DFT results

r²SCAN predicts that Ag2GeO3 [Cc] has a mean radius of the first coordination shell around the silver site of 2.255 Å.